First-principles data

At the r2SCAN+rVV10 level, Nb$_{2}$WSe$_{6}$ (space group C2/m, no. 12) shows an Im ε$_{inter}$ at ħω = 3 eV of 6.0 and an Im ε$_{inter}$ at ħω = 5 eV of 11. At the DFT-r2SCAN level, Y$_{3}$Ag$_{3}$Zn$_{8}$ (space group Immm, no. 71) shows an Im ε$_{inter}$ at ħω = 3 eV of 6.8 and an Im ε$_{inter}$ at ħω = 5 eV of 7.0. At the r2SCAN+rVV10 level, BaScPt (space group P4/nmm, no. 129) shows an Im ε$_{inter}$ at ħω = 3 eV of 4.3 and an Im ε$_{inter}$ at ħω = 5 eV of 7.4. According to DFT-r2SCAN, Cu$_{3}$Si (space group I4/mmm, no. 139) has an Im ε$_{inter}$ at ħω = 0.5 eV of 30, an Im ε$_{inter}$ at ħω = 0.75 eV of 18, an Im ε$_{inter}$ at ħω = 1 eV of 18, an Im ε$_{inter}$ at ħω = 1.25 eV of 19, an Im ε$_{inter}$ at ħω = 1.5 eV of 16 and an Im ε$_{inter}$ at ħω = 2 eV of 13. At the DFT-r2SCAN level, Ti$_{5}$Sn$_{3}$Se (space group P6$_{3}$/mcm, no. 193) shows an Im ε$_{inter}$ at ħω = 3 eV of 14 and an Im ε$_{inter}$ at ħω = 5 eV of 11. At the DFT-r2SCAN level, Cu$_{6}$Zn$_{5}$Ge (space group P2/m, no. 10) shows an Im ε$_{inter}$ at ħω = 0.5 eV of 109, an Im ε$_{inter}$ at ħω = 0.75 eV of 50, an Im ε$_{inter}$ at ħω = 1 eV of 30, an Im ε$_{inter}$ at ħω = 1.25 eV of 24, an Im ε$_{inter}$ at ħω = 1.5 eV of 22 and an Im ε$_{inter}$ at ħω = 2 eV of 14. At the DFT-r2SCAN level, W2MnFe3 (space group P63/mmc) shows an Im ε$_{inter}$ at ħω = 0.5 eV of 68, an Im ε$_{inter}$ at ħω = 0.75 eV of 54, an Im ε$_{inter}$ at ħω = 1 eV of 56, an Im ε$_{inter}$ at ħω = 1.25 eV of 52, an Im ε$_{inter}$ at ħω = 1.5 eV of 50 and an Im ε$_{inter}$ at ħω = 2 eV of 32. According to DFT-r2SCAN, LiCu$_{2}$Ge (space group Fm$\bar{3}$m, no. 225) has an Im ε$_{inter}$ at ħω = 0.5 eV of 24, an Im ε$_{inter}$ at ħω = 0.75 eV of 9.0, an Im ε$_{inter}$ at ħω = 1 eV of 2.8, an Im ε$_{inter}$ at ħω = 1.25 eV of 1.4, an Im ε$_{inter}$ at ħω = 1.5 eV of 0.82 and an Im ε$_{inter}$ at ħω = 2 eV of 0.41.